With r²SCAN, we obtain for K2LiVO4 (Cmc21, no. 36) a net magnetic moment of 0.00 μB per formula unit.

With r²SCAN, we obtain for MgZnNiO3 (P3m1, no. 156) (remark: the magnetic order is undecided) a magnetic moment of 0.00 μB per formula unit.

With r²SCAN, we obtain for ReB2 (P63/mmc, no. 194) a net moment of 0.00 μB/formula unit.

Calculations on Ni3Fe (P63/mmc, no. 194) with optPBE-vdW yield a net magnetic moment of 4.54 μB per formula unit.

Calculations on Ba4Y2Cu5PdO14 (Pmmm) with r2SCAN+U yield a total spin moment of 1.02 μB per formula unit.

With HSE, we obtain for Li2SiF6 (P21212, no. 18) a magnetic moment of 0.00 μB per formula unit.

With r2SCAN+rVV10, we obtain for Ra2PI (R-3m, no. 166) a total spin moment of 0.00 μB/formula unit.

With r2SCAN+rVV10, we obtain for BaZrSe3 (Pnma, no. 62) a magnetic moment of 0.00 μB/formula unit.

With rev-vdW-DF2, we obtain for TiCo4Ir (F-43m, no. 216) a magnetic moment per formula unit of 5.79 μB.

With r²SCAN, we obtain for Na3LuF6 (P-31c, no. 163) a total spin moment per formula unit of 0.00 μB.

Calculations on Sm2O3 (P63, no. 173) with r²SCAN (remark: 4f moments left out) yield a magnetic moment of 0.00 μB per formula unit.

With r²SCAN, we obtain for RuCo2Ni2Al5 (R3m, no. 160) (remark: another spin order may be lower) a net moment of 1.95 μB/formula unit.

With RPBE, we obtain for Pd3PtGe2V2 (Pm, no. 6) (remark: another spin order may be lower) a magnetic moment per formula unit of 2.48 μB.

With r²SCAN, we obtain for LiYSe2 (I41/amd) a magnetic moment of 0.00 μB per formula unit.

Calculations on HfZrCo2Sb2 (P-4m2, no. 115) with r²SCAN yield a magnetic moment of 0.00 μB per formula unit.

Calculations on LiCaBO3 (P-1, no. 2) with r²SCAN yield a magnetic moment of 0.00 μB per formula unit.